Calculated properties

formula & space group & method & result \\
\hline
NiPt₄CuGa₂ & P4/mmm, No. 123 & r²SCAN & energy above the convex hull 46 meV/atom; E_coh per atom 5.07 eV per atom; total DOS at the Fermi energy 0.45 per eV per atom; band-structure Sommerfeld coefficient γ_band 8.56 mJ/(mol K²); D_calc 15.58 g cm⁻³; ΔH_f (incl. SOC) -0.420 eV per atom \\
La2Fe2B2C & C2/m & r²SCAN & energy above the convex hull 106 meV/atom; E_coh per atom 5.55 eV per atom; total DOS at the Fermi energy 0.52 per eV per atom; band-structure Sommerfeld coefficient γ_band 8.54 mJ/(mol K²); D_calc 6.52 g cm⁻³ \\
WMo₃Fe₈ & P3m1, No. 156 & r²SCAN & energy above the convex hull 140 meV/atom; E_coh per atom 5.04 eV per atom; total DOS at the Fermi energy 0.69 per eV per atom; band-structure Sommerfeld coefficient γ_band 19.4 mJ/(mol K²); D_calc 9.78 g cm⁻³; ΔH_f (incl. SOC) 0.141 eV per atom \\
Sr₄AlP₄ & P4₂/nmc, No. 137 & r2SCAN+rVV10 & energy above the convex hull 90 meV/atom; E_coh per atom 4.03 eV per atom; total DOS at the Fermi energy 0.68 per eV per atom; band-structure Sommerfeld coefficient γ_band 14.49 mJ/(mol K²); D_calc 3.41 g cm⁻³ \\